Crystal & Space group & Theory & Average volume per atom [Å3/atom] \\
\hline
Cr2HfS4 & C2/m & r2SCAN & 18.4 \\